Within r2SCAN meta-GGA, a neutral Ni vacancy in MnNiP [P-62m] (Ni-rich) is found to have a formation energy without structural relaxation of 1.20 eV.

Within DFT (PBEsol), rhombohedral CsTcCl$_{6}$ [R-3m] is found to have an average volume per atom of 28 A^3/atom.